Crystal, Symmetry, Functional, Cell volume V (Z = 1) [Å³], Volume per atom [Å³]
TaOs, P4/mmm, r2SCAN meta-GGA, 31.94, 15.97